Calculated properties

BaGa2Ge2 (I4/mmm) | PET-OMat-S (machine-learned potential) | cell volume: 243.3 Å³ | number of atoms in the cell: 10
orthorhombic ordered Ga0.6Al0.4As (Imm2) | PET-MAD-S 1.6 (machine-learned potential) | cell volume: 457.3 Å³ | number of atoms in the cell: 20
monoclinic GaIn5N2As4 (Cm) | PET-OMAD-S (machine-learned potential) | cell volume: 541.9 Å³ | number of formula units Z: 2
B2 AgMg | DFT (PBEsol) | cell volume: 35.43 Å³ | number of formula units Z: 1
YCoP2 (I-4m2) | TM | cell volume: 128.8 Å³ | number of formula units Z: 2 | volume per atom: 16.10 Å³
orthorhombic Al3Ga2P4As (Imm2) | DFT-LDA | cell volume: 406.6 Å³ | number of formula units Z: 2
tetragonal Zn2CdMgTe4 (I-42m) | r2SCAN+rVV10 | cell volume: 495.4 Å³ | number of atoms in the cell: 16 | volume per atom: 30.96 Å³
trigonal Al2In4PSb5 (P3m1) | r2SCAN+rVV10 | cell volume: 374.2 Å³ | number of atoms in the cell: 12
monoclinic GaInTe2S (Cm) | BEEF-vdW | cell volume (20 atoms): 631.4 Å³
orthorhombic ordered Cd0.5Zn0.5Se (Pmc21) | DFT (PBEsol) | cell volume (8 atoms): 200.8 Å³
PtCoO2 (R-3m) | LDA+U | cell volume (hexagonal axes, Z = 3): 118.1 Å³ | volume per atom: 9.843 Å³
Zr4SbC2As (P-6m2) | PET-OMAD-S (machine-learned potential) | cell volume (8 atoms): 133.9 Å³ | volume per atom: 16.73 Å³
ScY2AlN4 (R-3m) | PET-MAD-S 1.6 (machine-learned potential) | cell volume (hexagonal axes): 292.3 Å³ | number of formula units Z: 3
inverse perovskite AlTi3N | r2SCAN meta-GGA | cell volume (Z = 1): 69.76 Å³
monoclinic RhCrCl6 (C2) | r2SCAN+U+rVV10 | cell volume: 351.8 Å³ | number of formula units Z: 2 | volume per atom: 21.99 Å³
hexagonal VSmC2 (P63/mmc) | DFT (PBE) | cell volume (Z = 2): 102.3 Å³ | volume per atom: 12.79 Å³
orthorhombic Ga3AsSb2 (Pmm2) | DFT (PBEsol) | cell volume (Z = 2): 318.3 Å³
hcp Hf (P63/mmc) | r2SCAN meta-GGA | cell volume: 44.72 Å³ | number of atoms in the cell: 2 | volume per atom: 22.36 Å³
InP | DFT (PBE) | cell volume (Z = 4): 210.3 Å³ | volume per atom: 26.29 Å³
monoclinic GaIrBa4 (C2/c) | r2SCAN meta-GGA | cell volume: 953.8 Å³ | number of atoms in the cell: 24
Mn8Si (Fmm2) | r2SCAN meta-GGA | cell volume: 485.6 Å³ | number of formula units Z: 4
BeCd3Se2Te2 (Cmm2) | DFT (PBEsol) | cell volume (16 atoms): 443.0 Å³
cubic TiHfScNaO6 (F-43m) | MACE-MPA-0 (machine-learned potential) | cell volume: 495.8 Å³ | number of formula units Z: 4
tetragonal FeSi2 (P4/mmm) | DFT (PBEsol) | cell volume (Z = 1): 36.99 Å³
tetragonal Ca2Sr2Sb2Te (I4/mmm) | TPSSh | cell volume: 547.6 Å³ | number of atoms in the cell: 14 | volume per atom: 39.11 Å³
tetragonal Ni2IrNb3 (P4/mmm) | DFT-LDA | cell volume: 85.96 Å³ | number of formula units Z: 1
trigonal K2O (P-3m1) | SevenNet-0+D3(BJ) (machine-learned potential) (remark: doubtful: it relaxed to a cell whose proportions differ from the given one's by over 8%) | cell volume: 91.95 Å³ | number of formula units Z: 1
tetragonal ZnCu3Sc2Mg2 (P-4m2) | DFT (PBEsol) | cell volume: 128.1 Å³ | number of formula units Z: 1
orthorhombic NbCl2F2 (Immm) | r2SCAN+rVV10 | cell volume: 379.0 Å³ | number of formula units Z: 4
monoclinic NiCo2FeB4 (Pm) | PET-OMat-S (machine-learned potential) | cell volume: 62.75 Å³ | number of formula units Z: 1
zircon-type VScO4 (I41/amd) | DFT (PBEsol) | cell volume: 279.6 Å³ | number of atoms in the cell: 24
tetragonal Ti5C4H (I4/m) | r2SCAN meta-GGA | cell volume: 203.4 Å³ | number of atoms in the cell: 20